r2SCAN meta-GGA run on Pd4Mg8Sr (I4/mmm, tetragonal) finished: bare intraband plasma frequency ħω_p = 5.16 eV, lowest unscreened intraband plasma energy over electric-field directions = 4.04 eV, energy of the lowest-lying plasmon = 8.72 eV, plasmonic quality factor −ε_1/ε_2 at 633 nm = 1.3, solar absorptance of an opaque sample = 24 %, T_vis of a 10 nm film = 40 %